harmonic phonons (r²SCAN, with PBEsol+U's Born charges) run on V₅O₄S (P6₃/mmc) finished: upper-to-lower edge frequency ratio of the lowest phonon band gap (r2SCAN, 1 if no gap) = 1, zero-point energy E_ZP from r2SCAN phonons = 57.9 meV atom⁻¹, r2SCAN vibrational entropy at 298 K = 194 J/(mol K), C_V(298 K) from r2SCAN harmonic phonons = 204 J/(mol K)
DFT-r2SCAN run on Mn₆RuPt (P4/mmm) finished: energy above the convex hull = 9 meV atom⁻¹, atomisation energy per atom = 4.22 eV per atom, Fermi-level density of states = 0.41 per eV per atom, bare Sommerfeld coefficient = 7.76 mJ/(mol K²), mass per unit volume = 9.20 g/cc, formation energy per atom including spin-orbit coupling = -0.302 eV per atom
PBEsol+DMFT run on D022 NbAl3 (I4/mmm) finished: linear specific heat coefficient γ = 1.704 mJ/(mol K²)
r²SCAN+rVV10 run on Sn₃As₄ (C2/m) finished: energy above the convex hull = 70 meV atom⁻¹, atomisation energy per atom = 3.25 eV per atom, Fermi-level density of states = 0.31 per eV per atom, bare Sommerfeld coefficient = 5.18 mJ/(mol K²), mass per unit volume = 6.09 g/cc, formation energy per atom including spin-orbit coupling = -0.011 eV per atom
PBEsol+DMFT run on NbPt₂ (Immm) finished: linear specific heat coefficient γ = 3.984 mJ/(mol K²)
DFT-r2SCAN run on Ni₃Al₄ IMC finished: relative volume of formation = -4.88 %, Δ_fH = -441.7 kJ/mol, energy above the convex hull of competing phases = -1.75 kJ/mol
DFT-r2SCAN run on Ti₄CoN₂ (Cmcm) finished: energy above the convex hull = 21 meV atom⁻¹, atomisation energy per atom = 6.01 eV per atom, Fermi-level density of states = 0.42 per eV per atom, bare Sommerfeld coefficient = 6.93 mJ/(mol K²), mass per unit volume = 5.65 g/cc
DFT-r2SCAN run on tungsten-nickel amorphous alloy (80 at.% W and 20 at.% Ni) (remark: a learned potential made the glass; some cells are partly ordered) finished: phonon entropy S_ph (T = 300 K) = 4.39 k_B per atom, zero-point vibrational energy = 27.6 meV atom⁻¹